Simulation summary

monoclinic Au3 Mg4 O12 Rb3 Sb2 in C2/m by DFT (r2SCAN) -> cell volume 651.4 Å³, number of formula units Z 2, volume per atom 13.57 Å³
monoclinic Ca1 Ga3 La1 S7 in P21 by r2SCAN+rVV10 -> cell volume 566.2 Å³, number of atoms in the cell 24, volume per atom 23.59 Å³
monoclinic Cu1 O2 Tl3 in P21/c by r2SCAN+U -> cell volume 556.6 Å³, number of formula units Z 4
Al2PAs in P-4m2 by PET-MAD-S 1.6 (machine-learned potential) -> cell volume 173.6 Å³, number of atoms in the cell 8, volume per atom 21.70 Å³
orthorhombic Mo5 Nb1 in Cmmm by SevenNet-l3i5 (machine-learned potential) -> cell volume (Z = 2) 194.9 Å³
Na2SO4-V by r2SCAN0 -> cell volume (56 atoms) 687.7 Å³, volume per atom 12.28 Å³
NpTa4O12 in I4/mmm by DFT (r2SCAN) -> cell volume (34 atoms) 465.1 Å³, volume per atom 13.68 Å³
monoclinic Cd1 Hg1 S2 in Cm by Stillinger-Weber (force field) -> cell volume 199.9 Å³, number of atoms in the cell 8, volume per atom 24.99 Å³
cubic Na in Im-3m by DFT (r2SCAN) -> cell volume 74.99 Å³, number of atoms in the cell 2, volume per atom 37.50 Å³
orthorhombic Cs1 Se6 U2 in Immm by r2SCAN+rVV10 -> cell volume 531.7 Å³, number of formula units Z 2
La4MgZnSi4 in P4/m by r2SCAN+rVV10 -> cell volume 246.5 Å³, number of formula units Z 1
rhombohedral Bi1 Sn1 Te4 V1 in R3m by rev-vdW-DF2 -> cell volume (hexagonal axes, 21 atoms) 633.1 Å³
skutterudite IrSb3 by PET-MAD-S 1.6 (machine-learned potential) -> cell volume (32 atoms) 809.6 Å³, volume per atom 25.30 Å³
hexagonal Co1 Ni1 Pt2 in P-6m2 by SevenNet-l3i5 (machine-learned potential) -> cell volume 108.5 Å³, number of atoms in the cell 8
rhombohedral Al1 Ga2 N5 Y2 in R3m by hybrid DFT (HSE06) -> cell volume (hexagonal axes, 30 atoms) 412.6 Å³, volume per atom 13.75 Å³
hexagonal N1 Sc1 Zr1 in P-6m2 by PET-MAD-S 1.6 (machine-learned potential) -> cell volume 94.81 Å³, number of formula units Z 2
cubic La1 Pt1 in Fm-3m by DFT (r2SCAN) -> cell volume 216.3 Å³, number of atoms in the cell 8
tetragonal Mo1 Pt1 in P4/mmm by MACE-MPA-0 (machine-learned potential) -> cell volume (2 atoms) 30.82 Å³
hexagonal Co3 Mo3 Nb1 in P-6m2 by DFT (PBEsol) -> cell volume 92.53 Å³, number of formula units Z 1
tetragonal Co1 Ru5 Ta2 in P4/mmm by DFT (r2SCAN) -> cell volume 113.1 Å³, number of atoms in the cell 8
wurtzite-stannite Cu2ZnSnS4 by DFT (PBE) -> cell volume 327.3 Å³, number of formula units Z 2
monoclinic Au3 Ba2 Cu1 P8 in C2 by MACE-MPA-0 (machine-learned potential) -> cell volume 646.1 Å³, number of formula units Z 2
monoclinic Cr12 In1 Lu7 O48 in C2 by DFT (r2SCAN) -> cell volume 1812 Å³, number of formula units Z 2
trigonal Ga5 In1 P2 Sb4 in P3m1 by DFT (r2SCAN) -> cell volume (Z = 1) 322.5 Å³